Calculated properties

r²SCAN run on CaMg₅Sn₆ in #71 finished: real permittivity ε′ at 633 nm = -10, Im(ε) at 633 nm = 15
r²SCAN run on AuGe₃Sr₂ in #69 finished: real permittivity ε′ at 633 nm = 11, Im(ε) at 633 nm = 16
r²SCAN run on modified-fluorite O₂Ru finished: real permittivity ε′ at 633 nm = -5.5, Im(ε) at 633 nm = 8.2
r²SCAN run on AuIn₂Zn in #38 finished: real permittivity ε′ at 633 nm = -34, Im(ε) at 633 nm = 24